We ran DFT-r2SCAN on YRh4B4 (space group P42/nmc) and found that its unit cell volume is 209.0 Å³ and its number of atoms in the cell is 18.
When Nb2W2CN (space group I-4m2) is calculated with DFT-PBEsol, the unit cell volume is 150.9 Å³, the number of formula units Z is 2 and the volume per atom is 12.57 Å³.
When TlGaSSe (space group P63mc) is calculated with PET-MAD-S 1.6+D3(BJ) (machine-learned potential), the unit cell volume (8 atoms) is 207.0 Å³.
When Mo2Ni11PdZn2 (space group I4/mmm) is calculated with DFT-PBEsol, the unit cell volume is 366.9 Å³, the number of formula units Z is 2 and the volume per atom is 11.46 Å³.
We ran PET-OMAD-S+D3(BJ) (machine-learned potential) on InGaTe2S (space group Cm) and found that its unit cell volume is 529.8 Å³ and its number of formula units Z is 4.
We ran DFT-r2SCAN on PaPtGa (space group Pnma) and found that its unit cell volume is 235.3 Å³ and its number of atoms in the cell is 12.
When HfZrAsP (space group P-6m2) is calculated with PET-MAD-S 1.6 (machine-learned potential), the unit cell volume is 152.3 Å³ and the number of atoms in the cell is 8.
We ran DFT-r2SCAN on Fe (space group Fm-3m) and found that its unit cell volume (4 atoms) is 39.72 Å³.
We ran MACE-MPA-0+D3(BJ) (machine-learned potential) on Sb2SeTe2 (space group R3m) and found that its unit cell volume (hexagonal axes) is 442.5 Å³ and its number of atoms in the cell is 15.
We ran DFT-r2SCAN on Zn2SeTe (space group R3m) and found that its unit cell volume (hexagonal axes, 12 atoms) is 307.3 Å³.
We ran DFT-r2SCAN on silver hexafluorotantalate (AgTaF6) (space group R-3) and found that its unit cell volume (hexagonal axes) is 388.6 Å³, its number of atoms in the cell is 24 and its volume per atom is 16.19 Å³.
We ran r2SCAN+U+rVV10 on Zr5Sn5O14 (space group P1) and found that its unit cell volume (Z = 1) is 360.5 Å³.
We ran MACE-MPA-0 (machine-learned potential) on PtSn2 (space group I4/mcm) and found that its unit cell volume (Z = 4) is 258.8 Å³ and its volume per atom is 21.56 Å³.
We ran DFT-r2SCAN on K2Pd(CO3)2 (space group C2/m) and found that its unit cell volume (22 atoms) is 310.4 Å³ and its volume per atom is 14.11 Å³.
When CdHg3Sb4S8Cl4 (space group Pm) is calculated with DFT-PBE, the unit cell volume is 502.9 Å³ and the number of atoms in the cell is 20.
We ran DFT-PBEsol on rock-salt manganese monoxide and found that its unit cell volume (8 atoms) is 83.04 Å³ and its volume per atom is 10.38 Å³.
We ran r2SCAN+rVV10 on PaScRu2 (space group Fm-3m) and found that its unit cell volume (Z = 4) is 290.4 Å³.
When Si2CGe (space group R3m) is calculated with PBE+D3, the unit cell volume (hexagonal axes, Z = 3) is 192.1 Å³ and the volume per atom is 16.01 Å³.
We ran DFT-r2SCAN on ScBeAsSe (space group P3m1) and found that its unit cell volume is 76.64 Å³, its number of atoms in the cell is 4 and its volume per atom is 19.16 Å³.
We ran DFT-PBE on Lu2Sc2Si3 (space group P-6m2) (remark: doubtful: the cell isn't fully relaxed) and found that its unit cell volume (7 atoms) is 176.0 Å³ and its volume per atom is 25.14 Å³.
When Li5AsSe4 (space group P2_1/m) is calculated with DFT-r2SCAN, the unit cell volume (20 atoms) is 407.2 Å³.
We ran rev-vdW-DF2 on β-indium monoselenide (space group P6_3/mmc) and found that its unit cell volume is 240.3 Å³, its number of formula units Z is 4 and its volume per atom is 30.04 Å³.
We ran PET-OMAD-S (machine-learned potential) on rhombohedral Sb (space group R-3m) and found that its unit cell volume (hexagonal axes) is 178.6 Å³, its number of atoms in the cell is 6 and its volume per atom is 29.77 Å³.
When TiCo2 (space group P63/mmc) is calculated with PET-OMat-S (machine-learned potential), the unit cell volume (Z = 4) is 146.7 Å³.